Calculated properties

GaAl₃TeSeS₂ (#6) by r2SCAN meta-GGA => volume of the conventional unit cell 209.7 Å³, number of formula units Z 1
1T-platinum(IV) selenide (#164) by DFT-LDA => volume of the conventional unit cell 57.58 Å³, number of formula units Z 1
Pt7Ag (Fm-3m) by r2SCAN+SOC => volume of the conventional unit cell 493.9 Å³, number of atoms in the cell 32, volume per atom 15.43 Å³
sodium lanthanum titanate (#12) by SevenNet-0 (machine-learned potential) => volume of the conventional unit cell (20 atoms) 325.7 Å³
Zn₅S₃Se₂ (#160) by Stillinger-Weber (force field) => volume of the conventional unit cell (hexagonal axes) 632.8 Å³, number of formula units Z 3
TaMo3Au2 (Amm2) by r2SCAN+D3(BJ)-ATM+SOC => volume of the conventional unit cell 195.4 Å³, number of atoms in the cell 12
TiHfS₄ (#141) by GGA-PBEsol => volume of the conventional unit cell 517.8 Å³, number of atoms in the cell 24
PdCs₂Te₂ (#71) by WC => volume of the conventional unit cell (Z = 2) 372.8 Å³
TiHfN₂O (#107) by GGA-PBEsol => volume of the conventional unit cell 156.2 Å³, number of atoms in the cell 10
NiB₃ (#2) by r2SCAN meta-GGA => volume of the conventional unit cell (Z = 20) 633.6 Å³
CuIrTi₄ (#123) by PET-OMat-S (machine-learned potential) => volume of the conventional unit cell (6 atoms) 93.19 Å³, volume per atom 15.53 Å³
Ba₂OTe (#129) by r2SCAN+rVV10 => volume of the conventional unit cell 253.6 Å³, number of formula units Z 2, volume per atom 31.70 Å³
Cs₂Ba₃P₄O₁₄ (#19) by GGA-PBEsol => volume of the conventional unit cell 1608 Å³, number of atoms in the cell 92
Rh5TlAl4 (P4/mmm) by PET-OMat-S (machine-learned potential) => volume of the conventional unit cell (10 atoms) 145.0 Å³
cubic K2TeBr6 (Fm-3m) by r2SCAN+rVV10 => volume of the conventional unit cell (36 atoms) 1198 Å³, volume per atom 33.28 Å³
CO2 (P6322) by WC => volume of the conventional unit cell (Z = 4) 105.8 Å³